Computed values

Calculations on rock-salt HoS(100) on a rhombohedral Ni3Se2(10-11) substrate with r2SCAN+rVV10 yield a work of separation of 1.51 J/m2, a shortest interatomic distance across the interface of 2.62 Å and a contact potential difference of -2.19 eV.